DFT results

InSb (space group P63/mmc) was studied in SCAN+rVV10, where its cell volume equals 111.2 Å³ and its number of atoms in the cell equals 4. Within r2SCAN+D3(BJ), BaIrO3 (space group P63mc) is found to have a cell volume V (10 atoms) of 144.7 Å³ and a volume per atom of 14.47 Å³. PbRuPAs (space group P3m1, #156) was studied in DFT (PBEsol), where its conventional cell volume equals 92.03 Å³, its number of formula units Z equals 1 and its volume per atom equals 23.01 Å³. WMo3N4 (space group P-6m2, #187) was studied in DFT (LDA), where its conventional cell volume equals 78.03 Å³ and its number of formula units Z equals 1. Within DFT (r2SCAN), CaAu2Zr3O8 (space group P-3m1) is found to have a unit-cell volume of 381.9 Å³, a number of atoms in the cell of 28 and a volume per atom of 13.64 Å³. Within PET-OMat-S (machine-learned potential), Ga2NAs (space group P-4m2, #115) is found to have a cell volume of 68.52 Å³ and a number of atoms in the cell of 4. tin disulfide (SnS2) (space group Ibam, #72) was studied in optB88-vdW, where its unit cell volume (Z = 4) equals 350.5 Å³ and its volume per atom equals 29.21 Å³. Fe2Co (space group P-3m1, #164) was studied in hybrid DFT (HSE06), where its unit cell volume equals 70.98 Å³ and its number of formula units Z equals 2. ordered Mg0.5Zn0.5Ga2O4 (space group F-43m, #216) was studied in DFT (PBEsol), where its volume of the conventional unit cell (56 atoms) equals 584.0 Å³ and its volume per atom equals 10.43 Å³. Within DFT (PBEsol), V2ReCuAs2 (space group Imma, #74) is found to have a unit-cell volume (24 atoms) of 340.9 Å³. Hf2Ta3NbC4 (space group C2, #5) was studied in PET-OMAD-S (machine-learned potential), where its cell volume V equals 269.0 Å³ and its number of formula units Z equals 2. titanium monoselenide (TiSe) (space group Pnma, #62) was studied in DFT (r2SCAN), where its volume of the conventional unit cell equals 140.2 Å³, its number of formula units Z equals 4 and its volume per atom equals 17.52 Å³. Within DFT (r2SCAN), Sr5La2Bi2MgAlO9 (space group Cmmm) is found to have a unit-cell volume of 1512 Å³, a number of atoms in the cell of 80 and a volume per atom of 18.90 Å³. Ba8Sr6Ir (space group R-3, #148) was studied in DFT (PBEsol), where its unit-cell volume (hexagonal axes, 45 atoms) equals 2401 Å³. Within DFT (PBEsol), AgIn3Sb3 (space group I4mm, #107) is found to have a unit cell volume (Z = 2) of 343.5 Å³. Sr4InS5 (space group I4) was studied in r2SCAN+rVV10, where its unit-cell volume equals 528.4 Å³, its number of formula units Z equals 2 and its volume per atom equals 26.42 Å³. KSc5Ir4Au2 (space group P4/mmm, #123) was studied in DFT (r2SCAN), where its volume of the unit cell equals 222.1 Å³, its number of atoms in the cell equals 12 and its volume per atom equals 18.51 Å³. KHI2 (space group I4/mcm, #140) was studied in vdW-DF-cx, where its conventional cell volume (16 atoms) equals 541.2 Å³. Rb2NpO2Br4 (space group C2/m, #12) was studied in r2SCAN+rVV10, where its unit cell volume (18 atoms) equals 538.6 Å³. Within EAM (force field), TaMo3 (space group Immm, #71) is found to have a unit cell volume (8 atoms) of 128.7 Å³ and a volume per atom of 16.09 Å³. TaWTe8 (space group P422, #89) was studied in SevenNet-0 (machine-learned potential) (remark: doubtful: it relaxed to a cell whose proportions differ from the given one's by over 8%), where its unit cell volume equals 301.7 Å³, its number of formula units Z equals 1 and its volume per atom equals 30.17 Å³. Y2CdP2Br2 (space group R3m, #160) was studied in DFT (PBE), where its unit cell volume (hexagonal axes) equals 1260 Å³ and its number of atoms in the cell equals 42. Pb2IrO4 (space group I4/mmm) was studied in DFT (PBEsol), where its cell volume equals 195.2 Å³, its number of atoms in the cell equals 14 and its volume per atom equals 13.94 Å³. Within r2SCAN-L, hexagonal hafnium diboride is found to have a unit-cell volume of 29.85 Å³ and a number of atoms in the cell of 3.